First-principles data

Q: What does r2SCAN+rVV10 give for the (101̄1) surface of hexagonal Zr₅Bi₃ intermetallic in P6₃/mcm?
A: The surface formation energy is 1.2 J m-2.

Q: What does a dielectric-dependent hybrid + spin-orbit coupling give for AgNb₀.₂₅Sb₀.₇₅O₃/LaAl₀.₇₅Sc₀.₂₅O₃ on a (001) SrTiO₃ substrate?
A: The valence band lineup (first layer measured from the second layer) is 0.339 eV, the calculated band gap of the first layer is 2.290 eV and the calculated band gap of the second layer is 6.115 eV.